formula & symmetry & method & result \\
\hline
delta-AuSn & P6₃/mmc & GAM & volume of the unit cell (Z = 2) 103.7 Å³ \\
Hf₂Nb₂N₃ & R3m & PET-OMat-S (machine-learned potential) & unit cell volume (hexagonal axes, Z = 3) 269.8 Å³; volume per atom 12.85 Å³ \\
Ca₂Pd₃P₄ & I4/mmm & r2SCAN & volume of the conventional unit cell 653.4 Å³; number of formula units Z 4 \\
Sc2Pd2GaAl3 & Cm & r2SCAN & cell volume V 273.8 Å³; number of formula units Z 2 \\
RaHgF₄ & C2/c & r2SCAN & volume of the unit cell (Z = 4) 458.6 Å³ \\
Sc₅SbSe₄ & Immm & r2SCAN+rVV10 & unit cell volume 423.2 Å³; number of atoms in the cell 20 \\
ZnFeO₂ & Pmmm & PBE & unit cell volume 40.69 Å³; number of formula units Z 1 \\
ZnInAlO4 & Cmcm & r2SCANh & cell volume 319.8 Å³; number of atoms in the cell 28; volume per atom 11.42 Å³ \\
2H-CuAlO₂ & P6₃/mmc & optB88-vdW & unit-cell volume 81.28 Å³; number of atoms in the cell 8; volume per atom 10.16 Å³ \\
Ga₅As₃Te₃ & Cm & r2SCAN & unit-cell volume 582.3 Å³; number of atoms in the cell 22 \\
KCuHg₂I₆ & C2 & r2SCAN+rVV10 & unit-cell volume (Z = 2) 829.6 Å³ \\
KZnScSe₃ & Cmcm & r2SCAN+rVV10 & volume of the unit cell 595.9 Å³; number of formula units Z 4 \\
ZrSi₂ & Cmcm & PBEsol & unit cell volume 195.7 Å³; number of formula units Z 4 \\
SnS₂ & Pnnm & PET-MAD-S 1.6 (machine-learned potential) & unit cell volume (6 atoms) 161.0 Å³ \\
Cs2AgInCl2F4 & I4/mmm & PET-MAD-S 1.6 (machine-learned potential) & volume of the unit cell 465.0 Å³; number of formula units Z 2 \\
Tm₂BC₂ & I4/mmm & r2SCAN & cell volume V (10 atoms) 136.4 Å³ \\
CrTi₇S₂₄ & Cm & r2SCAN+rVV10 & unit cell volume (64 atoms) 1191 Å³ \\
HfW₂CN₂ & P3m1 & r2SCAN & unit cell volume (Z = 1) 64.74 Å³; volume per atom 10.79 Å³ \\
YScAl₂P₄ & R3̄m & PBEsol & conventional cell volume (hexagonal axes, 48 atoms) 861.5 Å³ \\
Tl2BaPaF8 & I-4m2 & r2SCAN & unit-cell volume (24 atoms) 458.9 Å³; volume per atom 19.12 Å³ \\
YNi4In6 & P-6m2 & r2SCAN & cell volume 201.6 Å³; number of atoms in the cell 11 \\
InSbSe & Pbam & r2SCANh & conventional cell volume 762.2 Å³; number of formula units Z 8 \\
W2GaC & Cm & HSE06 & unit cell volume (8 atoms) 104.9 Å³ \\
C2H6N6 & P21/c & r2SCAN+rVV10 & volume of the conventional unit cell 455.8 Å³; number of formula units Z 4; volume per atom 8.140 Å³ \\